Formula & Space group & Theory & Result \\
\hline
Sc$_6$SbSe$_4$ & Cmcm & r2SCAN & unit-cell volume (Z = 4) 942.0 Å³ \\
scheelite-type lithium ytterbium fluoride & - & r2SCAN+rVV10 & unit-cell volume (Z = 4) 272.6 Å³ \\
carbon dioxide & Pa-3 & MACE-MPA-0+D3(BJ) (machine-learned potential) & unit-cell volume (Z = 4) 208.0 Å³; volume per atom 17.34 Å³ \\
CoHfSnO$_6$ & P2$_1$2$_1$2$_1$ & r2SCAN+U+rVV10 & unit-cell volume (Z = 4) 393.8 Å³ \\
Li5Rh3O8 & P-1 & r2SCAN & unit-cell volume 145.0 Å³; number of formula units Z 1 \\
HfZr2N4 & Pnma & r2SCAN & unit-cell volume 339.4 Å³; number of atoms in the cell 28; volume per atom 12.12 Å³ \\
Zr$_3$I$_5$Cl & P2$_1$/m & r2SCAN+rVV10 & unit-cell volume (18 atoms) 554.4 Å³ \\
Ag$_3$Sb & P-3m1 & PBEsol & unit-cell volume (Z = 1) 76.45 Å³ \\
Y6AsSe5 & C2/m & r2SCAN & unit-cell volume (24 atoms) 577.7 Å³; volume per atom 24.07 Å³ \\
Cs$_2$CdGe$_3$Se$_8$ & P2$_1$2$_1$2$_1$ & vdW-DF-cx & unit-cell volume 1701 Å³; number of formula units Z 4 \\
niobium monotelluride & P6$_3$/mmc & HSE06 & unit-cell volume 83.82 Å³; number of formula units Z 2 \\
CaGa2SnO6 & R-3 & HISS & unit-cell volume (hexagonal axes, 30 atoms) 382.2 Å³ \\
InGa$_3$N$_2$Sb$_2$ & R3m & LDA & unit-cell volume (hexagonal axes) 478.3 Å³; number of formula units Z 3; volume per atom 19.93 Å³ \\
ThCr2Si2-type BaPd$_2$As$_2$ & I4/mmm & r2SCANh & unit-cell volume 209.9 Å³; number of atoms in the cell 10; volume per atom 20.99 Å³ \\
Nb$_{15}$Mo & Cmmm & PBEsol & unit-cell volume 553.1 Å³; number of formula units Z 2 \\
SrCu$_2$Se$_2$ & I4/mmm & r2SCAN & unit-cell volume 201.2 Å³; number of atoms in the cell 10; volume per atom 20.12 Å³ \\
SrRu$_2$S$_5$ & Pca2$_1$ & r2SCAN & unit-cell volume 584.3 Å³; number of formula units Z 4 \\
alpha-LiGaO2 & R-3m & r2SCAN & unit-cell volume (hexagonal axes, Z = 3) 106.0 Å³ \\
Ga$_6$PAs$_4$Sb & P3m1 & GFN1-xTB (tight binding) & unit-cell volume (12 atoms) 294.6 Å³ \\
La$_3$YCo$_2$In$_2$ & Cm & r2SCAN & unit-cell volume 423.7 Å³; number of atoms in the cell 16 \\
ScGaSi2 & P-3m1 & r2SCAN & unit-cell volume 141.8 Å³; number of atoms in the cell 8 \\
Cu$_2$Pd$_3$O$_8$ & Imm2 & PBEsol & unit-cell volume (Z = 2) 293.4 Å³ \\
SrPdH$_6$ & R-3m & OFR2 & unit-cell volume (hexagonal axes, Z = 3) 240.2 Å³ \\
Mg2Ir5ZnB2 & P4/mbm & r2SCAN & unit-cell volume 257.2 Å³; number of formula units Z 2 \\
Cs$_2$ReBr$_4$Cl$_2$ & C2/m & r2SCAN+rVV10 & unit-cell volume 574.4 Å³; number of atoms in the cell 18; volume per atom 31.91 Å³ \\
Lu3ZrO & Pm-3m & r2SCAN & unit-cell volume (5 atoms) 105.4 Å³; volume per atom 21.08 Å³ \\
In$_2$NbO$_5$ & Pnma & r2SCAN & unit-cell volume 409.9 Å³; number of atoms in the cell 32 \\
Ta$_2$W$_3$CN$_4$ & P-6m2 & PET-OMat-S (machine-learned potential) & unit-cell volume (Z = 1) 107.2 Å³ \\
La$_2$CuAu$_3$Sn$_4$ & P-4m2 & r2SCAN & unit-cell volume (10 atoms) 238.5 Å³ \\
Sc$_2$Si & P6$_3$/mmc & LDA & unit-cell volume 107.5 Å³; number of atoms in the cell 6; volume per atom 17.92 Å³ \\
TmIn$_2$ & Cmmm & r2SCAN & unit-cell volume 292.9 Å³; number of atoms in the cell 12 \\
Mg$_3$CdAs$_8$ & C222 & PBEsol & unit-cell volume 574.7 Å³; number of atoms in the cell 24 \\